Computed values

According to r2SCAN, Sc4Nb2Ge3C3 in C2/c has a distance to the convex hull of 33 meV/atom, a cohesive energy of the solid of 6.07 eV per atom, a DOS at the Fermi level of 0.37 per eV per atom, an unenhanced Sommerfeld coefficient γ of 10.6 mJ/(mol K²) and a density of 5.47 g cm⁻³.

According to r2SCAN, Ir2Al9 in P2_1/c has a distance to the convex hull of 0.0 meV/atom, a cohesive energy of the solid of 4.78 eV per atom, a DOS at the Fermi level of 0.20 per eV per atom, an unenhanced Sommerfeld coefficient γ of 5.3 mJ/(mol K²), a density of 5.87 g cm⁻³ and a ΔH_f (incl. SOC) of -0.542 eV per atom.